DFT results

Q: What does r2SCAN+SOC give for YbHgSn in P63mc (remark: doubtful)?
A: The density of states N(E) averaged over approximately EF ± 0.2 eV is 2.927 states/eV per atom.

Task: estimate the r2SCAN+SOC result for Zn₂Zr in P6̄2m (remark: doubtful: the average over energy may be far from the value at the Fermi level itself, and can even change the other way).
Answer: density of states N(E) averaged over approximately EF ± 0.2 eV 0.315 states/eV per atom

Q: What does r2SCAN+rVV10 give for AgCoV₄ in P4/mmm (at the lattice parameters of Ti₄CoAg)?
A: The density of states N(E) averaged over approximately EF ± 0.2 eV is 0.992 states/eV per atom, the degree of spin polarisation around EF is 51.76 % and the maximum spin magnetic moment on a single atom is 1.658 μ_B.

Q: What does AM05 give for ordered In₀.₅Ga₀.₅Se in R3m (at the lattice parameters of InAlSe₂)?
A: The density of states N(E) averaged over approximately EF ± 0.2 eV is 0.167 states/eV per atom and the average vF is 5.283 10⁵ m/s.

Task: estimate the DFT-r2SCAN result for a thin film exposing the (110) face of ZnNi₂Mo (around 7 angstroms thick, outermost molybdenum swapped out for titanium).
Answer: density of states N(E) averaged over approximately EF ± 0.2 eV 0.772 states/eV per atom

Q: What does DFT-r2SCAN give for V4Ni in C2/m?
A: The density of states N(E) averaged over approximately EF ± 0.2 eV is 1.036 states/eV per atom.

Task: estimate the HISS result for FeCo4 in I4/m (remark: doubtful: it relaxed to a cell whose proportions differ from the given one's by over 8%).
Answer: density of states N(E) averaged over approximately EF ± 0.2 eV 0.224 states/eV per atom, degree of spin polarisation around EF -6.93 % and maximum spin magnetic moment on a single atom 3.293 μ_B

Q: What does DFT-PBEsol give for the (001) surface plane of Sn₆Ir₄Zr in I4̄2m (14.4 Å thick film)?
A: The density of states N(E) averaged over approximately EF ± 0.2 eV is 0.481 states/eV per atom.

Q: What does vdW-DF3-opt2 give for FeSi in Pm-3m (+1% biaxial strain in the (111) plane) (remark: doubtful: the k-mesh, or the interpolation on it, may be too coarse)?
A: The density of states N(E) averaged over approximately EF ± 0.2 eV is 0.356 states/eV per atom and the average vF is 1.659 10⁵ m/s.

Q: What does DFT-r2SCAN give for RuTi₂ in P4/mmm?
A: The density of states N(E) averaged over approximately EF ± 0.2 eV is 0.826 states/eV per atom, the orientationally averaged unscreened plasma frequency is 4.043 eV, the ωp (basal plane) is 4.396 eV, the c-axis Drude plasma frequency is 3.224 eV, the direction-averaged ρλ is 11.31 10⁻¹⁶ Ω m² and the ρ0λ within the basal plane is 9.755 10⁻¹⁶ Ω m².

Q: What does DFT-PBEsol give for VSi₂ in Cmcm?
A: The density of states N(E) averaged over approximately EF ± 0.2 eV is 0.556 states/eV per atom.

Q: What does optB88-vdW give for In₃Cu₃Ag in I4mm?
A: The density of states N(E) averaged over approximately EF ± 0.2 eV is 0.341 states/eV per atom.

Task: estimate the DFT-r2SCAN result for PtPd2 in P-3m1 (+3% biaxial strain in the (0001) plane).
Answer: density of states N(E) averaged over approximately EF ± 0.2 eV 1.794 states/eV per atom, average vF 3.158 10⁵ m/s, strain energy 23.22 meV atom⁻¹ and mean in-plane normal stress in the tension-positive convention 7.770 GPa

Q: What does DFT-HSE06 give for GaLaAlCa in F4̄3m?
A: The density of states N(E) averaged over approximately EF ± 0.2 eV is 0.607 states/eV per atom and the average vF is 5.926 10⁵ m/s.

Task: estimate the OFR2 result for Pt₂Ta in Cmcm (uniaxial [100] strain of -0.75%).
Answer: density of states N(E) averaged over approximately EF ± 0.2 eV 0.409 states/eV per atom, strain energy 4.863 meV atom⁻¹ and uniaxial stress σ (positive in tension) -3.104 GPa

Task: estimate the r2SCAN+rVV10 result for the (100) surface plane of Al₂NiRhLa in P4/nmm (8.5 Å thick film).
Answer: density of states N(E) averaged over approximately EF ± 0.2 eV 0.742 states/eV per atom

Task: estimate the DFT-PBEsol result for Mo₄Ti in C2/m (ε_biax = +3% in the (010) plane, all other strains zero).
Answer: density of states N(E) averaged over approximately EF ± 0.2 eV 0.648 states/eV per atom, strain energy 41.71 meV atom⁻¹ and mean in-plane normal stress in the tension-positive convention 14.02 GPa

Q: What does vdW-DF2 give for Nb2V3Ni in R-3m?
A: The density of states N(E) averaged over approximately EF ± 0.2 eV is 1.352 states/eV per atom.

Q: What does DFT-PBEsol give for Ta₄CN in C2/m?
A: The density of states N(E) averaged over approximately EF ± 0.2 eV is 0.377 states/eV per atom, the GH is 145.4 GPa, the VRH-averaged elastic modulus E is 372.2 GPa, the ν (Hill average) is 0.280, the aggregate compressional wave velocity VP is 5.539 km s⁻¹ and the transverse elastic wave velocity in the polycrystal is 3.064 km s⁻¹.

Q: What does r2SCAN+D3(BJ) give for ScLuLa₆O₂ in Fm3̄m (ε_biax = +1% in the (001) plane, all other strains zero)?
A: The density of states N(E) averaged over approximately EF ± 0.2 eV is 0.831 states/eV per atom, the strain energy is 2.118 meV atom⁻¹ and the mean in-plane normal stress in the tension-positive convention is 1.276 GPa.

Q: What does BEEF-vdW give for BiInHg₂Sr in C2/m ((010) biaxial strain, ε = +2%)?
A: The density of states N(E) averaged over approximately EF ± 0.2 eV is 0.287 states/eV per atom and the mean in-plane normal stress in the tension-positive convention is 0.514 GPa.

Task: estimate the vdW-DF2 result for MoV₄Ti in F4̄3m (remark: doubtful: the average over energy may be far from the value at the Fermi level itself, and can even change the other way).
Answer: density of states N(E) averaged over approximately EF ± 0.2 eV 1.737 states/eV per atom

Task: estimate the DFT (LDA) result for the (112̄0) surface plane of Sn₆Cu₅Co in R3̄ (7.0 Å thick film).
Answer: density of states N(E) averaged over approximately EF ± 0.2 eV 0.612 states/eV per atom

Task: estimate the rMS-RPBEl result for ScMnPd4 in F-43m.
Answer: density of states N(E) averaged over approximately EF ± 0.2 eV 0.510 states/eV per atom, degree of spin polarisation around EF -20.78 % and maximum spin magnetic moment on a single atom 4.335 μ_B